First-principles data

bixbyite In₂O₃, Si substitutional on In neighboring the H interstitial by HSE06 → total magnetic moment in charge state +2 0 μ_B